Calculated properties

* Cu3Ga in Pm-3m: vdW-DF3-opt1 volume of the conventional unit cell 48.49 Å³, number of formula units Z 1
* Ba2CuAg3O4 in C2/m, No. 12: r2SCAN volume of the conventional unit cell 360.8 Å³, number of atoms in the cell 20
* Li7BiO6 in R3, No. 146: PBEsol volume of the conventional unit cell (hexagonal axes, Z = 3) 412.9 Å³
* PbSnCl6 in R3, No. 146: PBE+D3 conventional cell volume (hexagonal axes) 723.2 Å³, number of formula units Z 3
* Ti2GeSiO8 in C2/m, No. 12: SevenNet-0 (machine-learned potential) unit cell volume 234.7 Å³, number of formula units Z 2
* NiMo in P4/mmm, No. 123: PBEsol unit cell volume (2 atoms) 25.46 Å³
* CrTi2Se4 in C2/m, No. 12: r2SCAN unit cell volume (14 atoms) 284.8 Å³
* La2AlFeO6 in P4/mmm, No. 123: PBE unit cell volume 112.9 Å³, number of formula units Z 1
* RbBrF2 in R-3m, No. 166: AM05 unit-cell volume (hexagonal axes) 340.1 Å³, number of formula units Z 3
* Nb5Se4 in I4/m, No. 87: HSE06 unit-cell volume 334.4 Å³, number of atoms in the cell 18
* Y3MnAu5 in R-3: PBE cell volume (hexagonal axes) 1155 Å³, number of atoms in the cell 54
* ordered Mg0.5Cd0.25Zn0.25O in Pm, No. 6: AM05 cell volume V (8 atoms) 103.8 Å³
* CsTbZnTeSe2 in Cmcm, No. 63: r2SCAN+rVV10 cell volume 790.3 Å³, number of formula units Z 4, volume per atom 32.93 Å³
* beta-mercury tetraborate: HSE06 cell volume V (24 atoms) 197.0 Å³, volume per atom 8.210 Å³
* Zr2Si3C3Sn2 in R3m, No. 160: PBE unit cell volume (hexagonal axes) 523.8 Å³, number of atoms in the cell 30
* HfN (hafnium nitride) in P63/mmc, No. 194: PBE conventional cell volume 48.55 Å³, number of formula units Z 2, volume per atom 12.14 Å³
* Zr3Ir2PdGaAl2 in Amm2, No. 38: LDA unit-cell volume 301.0 Å³, number of formula units Z 2, volume per atom 16.72 Å³
* MgZnYSi2 in Pmmm, No. 47: PBEsol unit cell volume 90.92 Å³, number of formula units Z 1
* Cs2GeCl6 (cesium hexachlorogermanate) in Fm-3m, No. 225: PBEsol unit cell volume 1063 Å³, number of atoms in the cell 36
* BeSiO3 in C2221, No. 20: r2SCAN cell volume V 186.2 Å³, number of atoms in the cell 20, volume per atom 9.310 Å³
* TeMoO6 in P4mm: SevenNet-l3i5 (machine-learned potential) unit cell volume 114.4 Å³, number of atoms in the cell 8
* Sn2CGe in P3m1, No. 156: PBE conventional cell volume (Z = 1) 90.33 Å³
* CoPd2PtTe6 in R-3, No. 148: HSE06 volume of the unit cell (hexagonal axes) 685.8 Å³, number of formula units Z 3, volume per atom 22.86 Å³
* LaBC in I4mm, No. 107: LDA unit cell volume 105.1 Å³, number of formula units Z 2, volume per atom 17.52 Å³
* NiAs-type RhBi in P63/mmc: PET-OMAD-S (machine-learned potential) conventional cell volume 82.21 Å³, number of atoms in the cell 4, volume per atom 20.55 Å³
* Cr2Fe2PtNi3 in I4mm: r2SCAN (remark: doubtful: it relaxed to a cell whose proportions differ from the given one's by over 8%) volume of the conventional unit cell 195.8 Å³, number of formula units Z 2
* Hf2CrSi6 in C222: BEEF-vdW cell volume V 266.1 Å³, number of atoms in the cell 18, volume per atom 14.78 Å³
* Li2TlMnCl8 in P-1, No. 2: r2SCAN+U unit cell volume 282.4 Å³, number of atoms in the cell 12, volume per atom 23.53 Å³
* Cu2CdSiTeS3 in Cm, No. 8: r2SCAN+rVV10 cell volume (16 atoms) 333.0 Å³
* As (arsenic) in Pm-3m, No. 221: PBE unit cell volume (1 atom) 20.55 Å³, volume per atom 20.55 Å³
* Li2TlNp3Se6 in C2/m, No. 12: r2SCAN+rVV10 cell volume V 648.5 Å³, number of formula units Z 2
* PtCu4Ag in C2/m, No. 12: EAM (force field) (remark: doubtful: it relaxed to a cell whose proportions differ from the given one's by over 8%) conventional cell volume (12 atoms) 157.0 Å³